Calculated properties

G0W0@r2SCAN gives Ta2Se3 (P21/m) a Fermi-level band narrowing in r2SCAN-based single-shot GW of -1 %, an occupied quasiparticle bandwidth from one-shot GW on r2SCAN of 7.61 eV and a quasiparticle renormalization factor Z at EF from G₀W₀ on top of r²SCAN of 0.687.
G0W0@r2SCAN predicts that BiHgLi2 (No. 139) has a Fermi-level band narrowing in r2SCAN-based single-shot GW of 0.00 %, an occupied quasiparticle bandwidth from one-shot GW on r2SCAN of 6.22 eV and a quasiparticle renormalization factor Z at EF from G₀W₀ on top of r²SCAN of 0.743.